First-principles data

At the derived from HSE06, and from the study of self-trapping (r2SCAN, with the carrier's self-interaction removed), with any spin-orbit correction level, Ag1 F8 In1 Zr1 (P1̄) shows a calculated E_g (incl. any SOC shift) − STH level depth of 2.24 eV.